formula	symmetry	theory	result
Na6YBi3	Immm	r²SCAN+rVV10	cell volume 565.0 Å³; number of atoms in the cell 20
Cd2Hf7O16	R-3	DFT (PBEsol)	unit cell volume (hexagonal axes, 75 atoms) 899.8 Å³; volume per atom 12.00 Å³
Os1 Sb1 Te1	P2_1/c, No. 14	DFT (PBE)	volume of the unit cell (12 atoms) 274.6 Å³
Cu2 Ge1 Ni3	Cmmm, No. 65	hybrid DFT (HSE06)	unit cell volume (12 atoms) 136.5 Å³
RbSnSb	R3m	PET-MAD-S 1.6 (machine-learned potential)	cell volume (hexagonal axes, 9 atoms) 350.8 Å³
LuScO2S	P4mm	PET-OMat-S (machine-learned potential)	conventional cell volume 83.71 Å³; number of formula units Z 1; volume per atom 16.74 Å³
Ge7 La8 Si1	Cm, No. 8	DFT (PBEsol)	conventional cell volume 826.6 Å³; number of formula units Z 2
Ba1 K1 Na1 Sn1	F-43m, No. 216	BLYP+D3(BJ)	conventional cell volume 532.2 Å³; number of atoms in the cell 16; volume per atom 33.26 Å³